Calculated properties

[DFT (r2SCAN)] Np6PuN12 in R-3: maximum ρλ over the transport axes = 113 ×10⁻¹⁶ Ω m², current spin polarization = 100 %